{"formula": "trigonal Al3PAsSb", "sg": "P3m1, #156", "xc": "PET-OMat-S (machine-learned potential)", "unit cell volume (6 atoms) [Å³]": 148.0}
{"formula": "orthorhombic PdPtTi2Si2", "sg": "Pmn21, #31", "xc": "PBE", "unit cell volume [Å³]": 179.3, "number of atoms in the cell": 12}
{"formula": "trigonal Cu3Ca2", "sg": "P-3m1, #164", "xc": "PBEsol", "unit cell volume (Z = 1) [Å³]": 115.2}
{"formula": "monoclinic Ni3P3O11", "sg": "P21/c, #14", "xc": "r2SCAN+U", "unit cell volume [Å³]": 782.7, "number of formula units Z": 4}
{"formula": "orthorhombic TlNaK2Sb2", "sg": "Ibam, #72", "xc": "PBE", "unit cell volume (24 atoms) [Å³]": 871.9}
{"formula": "orthorhombic Cs4ClBr3", "sg": "Cmmm, #65", "xc": "PBE", "unit cell volume [Å³]": 657.4, "number of formula units Z": 2, "volume per atom [Å³]": 41.08}
{"formula": "AuZn5", "sg": "P21/m", "xc": "PBEsol", "unit cell volume [Å³]": 175.2, "number of formula units Z": 2, "volume per atom [Å³]": 14.60}
{"formula": "thenardite-type silver sulphate", "xc": "vdW-DF2", "unit cell volume (Z = 8) [Å³]": 846.7, "volume per atom [Å³]": 15.12}
{"formula": "monoclinic CoW2P3", "sg": "C2/m, #12", "xc": "r²SCAN", "unit cell volume [Å³]": 333.4, "number of atoms in the cell": 24, "volume per atom [Å³]": 13.89}
{"formula": "CsRbSr2P2", "sg": "P4mm", "xc": "PBEsol", "unit cell volume [Å³]": 221.1, "number of formula units Z": 1}
{"formula": "θ-aluminum oxide", "xc": "PBEsol", "unit cell volume (20 atoms) [Å³]": 190.6}
{"formula": "orthorhombic Hf3SiO", "sg": "Cmcm, #63", "xc": "r²SCAN", "unit cell volume [Å³]": 316.2, "number of formula units Z": 4}
{"formula": "trigonal V2LaCs3O8", "sg": "P-3m1, #164", "xc": "r2SCAN+rVV10", "unit cell volume (Z = 1) [Å³]": 276.4}
{"formula": "orthorhombic yttrium chromite (YCrO3)", "sg": "Pnma, #62", "xc": "SevenNet-l3i5 (machine-learned potential)", "remark": "not the ground state", "unit cell volume [Å³]": 228.7, "number of atoms in the cell": 20, "volume per atom [Å³]": 11.44}
{"formula": "chalcopyrite zinc tin phosphide", "sg": "I-42d, #122", "xc": "PET-MAD-S 1.6 (machine-learned potential)", "unit cell volume (16 atoms) [Å³]": 362.9}
{"formula": "Cr5Ge3", "sg": "I4/mcm", "xc": "r²SCAN", "unit cell volume [Å³]": 470.7, "number of formula units Z": 4}
{"formula": "cubic Ru2LaBaO6", "sg": "Fm-3m, #225", "xc": "SevenNet-l3i5 (machine-learned potential)", "unit cell volume (40 atoms) [Å³]": 523.6}
{"formula": "monoclinic SbNO", "sg": "Cc, #9", "xc": "AM05", "remark": "doubtful: it relaxed to a cell whose proportions differ from the given one's by over 8%", "unit cell volume (12 atoms) [Å³]": 239.1, "volume per atom [Å³]": 19.92}
{"formula": "orthorhombic TiHf3N5", "sg": "Cmcm, #63", "xc": "r²SCAN", "unit cell volume (Z = 4) [Å³]": 415.8}
{"formula": "In2S3", "sg": "R-3c", "xc": "PET-MAD-S 1.6 (machine-learned potential)", "unit cell volume (hexagonal axes, 30 atoms) [Å³]": 667.4}
{"formula": "rhombohedral AlNiPSe", "sg": "R3m, #160", "xc": "HSE06", "remark": "doubtful: it relaxed to a cell whose proportions differ from the given one's by over 8%", "unit cell volume (hexagonal axes, 12 atoms) [Å³]": 230.4}
{"formula": "BaSrHg2P2", "sg": "P-3m1", "xc": "MS-PBEl", "unit cell volume [Å³]": 165.4, "number of formula units Z": 1, "volume per atom [Å³]": 27.57}
{"formula": "triclinic Nb3K2SbO11", "sg": "P-1, #2", "xc": "r²SCAN", "unit cell volume [Å³]": 212.3, "number of formula units Z": 1}
{"formula": "trigonal Zn2Mg2S3Se", "sg": "P3m1, #156", "xc": "PBEsol", "unit cell volume [Å³]": 173.6, "number of atoms in the cell": 8}